BaNiP2O7 [P-1]; r²SCAN+U and HSE06; highest polar LO phonon frequency 1259 cm^-1